Simulation summary

K2Ce3S6 (C2/m) was studied in r2SCAN+rVV10, where its average volume per atom equals 29.8 Å³ per atom. Mobile holes (h⁺) in orthorhombic silicon phosphide (Cmc2_1) was studied in r2SCAN + spin-orbit coupling, where its maximum S²σ/τ at 300 K equals 5.9 ×10¹⁰ W/(m K² s), its maximum S²σ/τ at 600 K equals 14 ×10¹⁰ W/(m K² s) and its maximum S²σ/τ at 900 K equals 20 ×10¹⁰ W/(m K² s).